First-principles data

orthorhombic YSc₄Hf (space group Amm2, no. 38) by DFT (r2SCAN) -> 4d-projected local density of states at the Fermi level per eV per yttrium atom 0.89, 3d-projected local density of states at the Fermi level per eV per scandium atom 1.03, 5d-projected local density of states at the Fermi level per eV per hafnium atom 1.21